Calculated properties

Task: estimate the SCAN result for VTiTaO6 (P4_2nm, no. 102) (remark: other calculations of this phase find no net moment).
Answer: net moment 2.00 μB/formula unit

Q: What does r2SCAN give for rock-salt MgSe?
A: The net moment is 0.00 μB/formula unit.

Task: estimate the r2SCAN result for TiReSSe3 (P3m1, no. 156) (remark: another spin order may be lower).
Answer: net moment 0.89 μB/formula unit

Task: estimate the HSE06 result for K2BiScTe4 (R-3m, no. 166).
Answer: net moment 0.00 μB/formula unit

Task: estimate the SCAN result for double perovskite Sr2FeCoO6 (Fm-3m).
Answer: net moment 5.73 μB/formula unit

Q: What does r2SCAN give for Gd2NbO5 (P2_1/c, no. 14)?
A: The net moment is 0.00 μB/formula unit.

Task: estimate the r2SCAN result for YRuSb (F-43m, no. 216).
Answer: net moment 0.00 μB/formula unit

Q: What does OFR2 give for MnCo3Ga4 (Im-3m) (remark: the magnetic order is undecided)?
A: The net moment is 0.52 μB/formula unit.

Q: What does optPBE-vdW give for Y2Fe3Al (R-3m, no. 166)?
A: The net moment is 0.00 μB/formula unit.

Task: estimate the PBEsol result for TiIrCoNi (Pmmm).
Answer: net moment 0.81 μB/formula unit

Task: estimate the r2SCAN result for TaMn2B4 (Immm, no. 71).
Answer: net moment 4.64 μB/formula unit

Q: What does r2SCAN+rVV10 give for BaAu5 (P6/mmm, no. 191)?
A: The net moment is 0.00 μB/formula unit.

Q: What does r2SCAN+rVV10 give for Zn2SiO4-III?
A: The net moment is 0.00 μB/formula unit.

Q: What does HSE06 give for TlMnF3 (Pm-3m, no. 221)?
A: The net moment is 0.00 μB/formula unit.

Q: What does r2SCAN give for MoRuIrO6 (P3m1, no. 156) (remark: another spin order may be lower)?
A: The net moment is 1.91 μB/formula unit.

Q: What does r2SCAN give for Ga2O3 (P6_3/mmc, no. 194)?
A: The net moment is 0.00 μB/formula unit.

Q: What does HSE06 give for Sr3BP3 (P6_3/m, no. 176)?
A: The net moment is 0.00 μB/formula unit.

Task: estimate the r2SCAN+D4 result for jacobsite (MnFe2O4).
Answer: net moment 5.00 μB/formula unit

Task: estimate the r2SCAN+rVV10 result for Ag3Hg2In3Te8 (P-4).
Answer: net moment 0.00 μB/formula unit

Q: What does r2SCAN+U give for CaPuBr6 (R-3, no. 148)?
A: The net moment is 4.0 μB/formula unit.

Q: What does r2SCAN+U give for IrVO5 (Pnma, no. 62)?
A: The net moment is 0.00 μB/formula unit.

Task: estimate the r2SCAN+U result for huntite-type CeFe3(BO3)4.
Answer: net moment 0.00 μB/formula unit

Q: What does PBEsol+SOC give for RhNi2Ag3 (P4/mmm) (remark: another spin order may be lower)?
A: The net moment is 1.30 μB/formula unit.

Q: What does r2SCAN+U give for KNaNiF6 (F-43m, no. 216)?
A: The net moment is 0.00 μB/formula unit.

Q: What does r2SCAN+rVV10 give for RbScCl3 (P6_3/mmc, no. 194) (remark: the magnetic order is undecided)?
A: The net moment is 0.2 μB/formula unit.

Q: What does r2SCAN+U+rVV10 give for MnSnBr4 (C2/m, no. 12)?
A: The net moment is 0.00 μB/formula unit.

Task: estimate the r2SCAN result for BaAg5 (P6/mmm).
Answer: net moment 0.00 μB/formula unit

Q: What does r2SCAN+U give for Mn2FeO6 (P4_2/mnm, no. 136) (remark: the magnetic order is undecided)?
A: The net moment is 2.00 μB/formula unit.

Task: estimate the HSE06 result for Li2PdC6 (R-3m).
Answer: net moment 0.00 μB/formula unit

Task: estimate the r2SCAN+rVV10 result for vacancy-ordered double perovskite Cs2TiBr6.
Answer: net moment 0.00 μB/formula unit

Task: estimate the r2SCAN+U result for CaMn3O4 (Pm-3m).
Answer: net moment 0.00 μB/formula unit

Task: estimate the r2SCAN result for TaNbRe2 (Fm-3m, no. 225).
Answer: net moment 0.00 μB/formula unit